Simulation summary

## monoclinic OsO3F2 in P2_1/c
r2SCAN+rVV10 shifted to the HSE06 gap results
static refractive index n(0): 2.17
high-frequency dielectric constant: 4.73
refractive index at a wavelength of 589 nm: 2.28
Δn(λ → ∞): 0.393
Δn at 589 nm: 0.468
Abbe value: 15

## triclinic Bi16Ge2Si10O49 in P1
hybrid DFT (HSE06) results
formation energy per atom: -1.9 eV atom⁻¹

## hexagonal Y2O2Te in P6_3/mmc
r2SCAN+rVV10 results
mass per unit volume: 5.95 g/cm3
atomisation energy per atom: 6.60 eV atom⁻¹

## orthorhombic barium calcium palladium oxide BaCaPd2O6 in Amm2
SevenNet-l3i5+D3(BJ) (machine-learned potential) results
remark: without LO-TO splitting
highest-frequency Γ mode without LO–TO splitting: 577 cm⁻¹

## tetragonal SeO2 in P4_2/mbc
rVV10 results
lowest zone-center optical phonon frequency (negative if imaginary): 23.23 cm⁻¹

## hexagonal intermetallic VFeCo6 in P-6m2
DFT-PBEsol results
remark: doubtful
incompressibility: 153 GPa

## triclinic thallium manganese gallium oxide Tl2MnGaO6 in P1
DFT (r2SCAN) results
Vzz at the Mn nucleus: -2.12 ×10²¹ V/m²
EFG asymmetry (Mn): 0.28
absolute value of eQV_zz/h at the manganese nucleus: 16.9 MHz
highest nuclear quadrupole resonance frequency of manganese: 5.00 MHz
Vzz at the Ga nucleus: -5.07 ×10²¹ V/m²
EFG asymmetry (Ga): 0.16

## CsNO3 in P31, (10-10) surface, ending in O over O and O, from the bulk band edges
DFT (r2SCAN) results
VBM depth below vacuum: 6.2 eV

## Sr2Pt6SiSb in C2/m
DFT (r2SCAN) results
volume per atom: 22 Å³/atom

## amorphous B53C26H16Si5 at 2.004 g/cm³
r2SCAN+rVV10 results
remark: a learned potential made the glass
harmonic specific heat at 500 K: 1.64 kJ/(kg K)
harmonic specific heat at 600 K: 1.79 kJ/(kg K)

## rhombohedral lithium plutonium tantalum sulfide Li3Pu3TaS8 in R-3m
DFT (r2SCAN) results
local magnetic moment on Pu: 4.78 Bohr magnetons
local magnetic moment on Ta: 0.39 Bohr magnetons

## (110)-oriented monoclinic intermetallic Ni5Pt surface in C2/m, Ni-terminated, with Ni and Pt beneath
DFT (r2SCAN) results
WF: 4.5 eV

## Heusler MnFe2Ge
DFT (r2SCAN) results
volume per atom: 12 Å³/atom

## triclinic gold chloride AuCl2 in P-1
r2SCAN+rVV10 results
stiffness matrix element C44: 5.2 GPa
stiffness matrix element C55: 8.7 GPa
stiffness matrix element C66: 1.9 GPa
stiffness matrix element C14: -3.2 GPa
stiffness matrix element C15: -2.4 GPa
stiffness matrix element C16: 1.4 GPa

## tetragonal Ti2SiAs3 in P-4m2
DFT (r2SCAN) results
average net Bader charge per Ti atom: 1.42 e
average net Bader charge per Si atom: -0.06 e
average net Bader charge per As atom: -0.93 e

## trigonal BiF3
DFT (r2SCAN) results
Bi 6s orbital occupancy per atom: 1.9
occupied Bi 6s band center relative to the valence band maximum: -6.78 eV
Bi 6p orbital occupancy per atom: 0.9
occupied Bi 6p band center relative to the valence band maximum: -3.64 eV
F 2p orbital occupancy per atom: 5.6
occupied F 2p band center relative to the valence band maximum: -2.19 eV